Simulation summary

calcium fluoride (CaF2) (Pnma)
functional: PBEsol+D3
energy relative to the fluorite phase: 27.99 meV atom⁻¹